Calculated properties

Crystal, Symmetry, System, Method, Result
Sr2CoAl, R3m, -, PBEsol+DMFT, electronic specific heat coefficient Cel/T 10.340 mJ/(mol K²)
Sr2MgCu4Si3, "P-4m2, tetragonal", -, r²SCAN, hull distance 75 meV per atom; E_coh per atom 3.78 eV/atom; density of states at the Fermi energy 0.36 per eV per atom; γ_band 8.6 mJ/(mol K²); calculated density 4.95 g/cm³
LiNi4Si, "Cmmm, orthorhombic", element: Ni, "a learned potential, harmonic, on a structure that the potential relaxed and DFT didn't", edge ratio ν_high/ν_low of the lowest-lying vibrational band gap predicted by an ML potential (1 for a gapless spectrum) 1.25; zero-point energy from a machine-learned potential 49.0 meV per atom; vibrational entropy at 298 K from a machine-learning potential 144.6 J/(mol K); Ni phonon band center (MLIP) 190 cm-1; MLIP-predicted per-axis RMS thermal displacement of Ni atoms at 298 K 0.073 Å
ordered Mo0.5W0.5Si2, "P4/nmm, tetragonal", +1% equibiaxial strain in (001), PBEsol+DMFT, electronic specific heat coefficient Cel/T 0.462 mJ/(mol K²)
CePd2As2, "I4/mmm, tetragonal", -, r²SCAN, hull distance 28 meV per atom; E_coh per atom 4.52 eV/atom; density of states at the Fermi energy 0.31 per eV per atom; γ_band 3.65 mJ/(mol K²); calculated density 8.69 g/cm³
Mg3RhAg2, "P4/mmm, tetragonal", -, r²SCAN, hull distance 1 meV per atom; E_coh per atom 3.04 eV/atom; density of states at the Fermi energy 0.28 per eV per atom; γ_band 3.96 mJ/(mol K²); calculated density 6.41 g/cm³
LaCr2SiGeC, "P4mm, tetragonal", -, PBEsol+DMFT, electronic specific heat coefficient Cel/T 37.044 mJ/(mol K²)
Ca2PdPt3Ge4, "P-4m2, tetragonal", -, r²SCAN, hull distance 0.0 meV per atom; E_coh per atom 4.90 eV/atom; density of states at the Fermi energy 0.43 per eV per atom; γ_band 10.1 mJ/(mol K²); calculated density 9.40 g/cm³; formation enthalpy with spin-orbit coupling -0.808 eV/atom